First-principles data

| Compound | Functional | VBO (SrHBr − ZnTe) [eV] | CBO (SrHBr − ZnTe) [eV] |
|---|---|---|---|
| P4/nmm SrHBr(001) on F-43m ZnTe(110), fit 2 | r²SCAN+rVV10 with HSE06 band edges | -1.52 | 1.23 |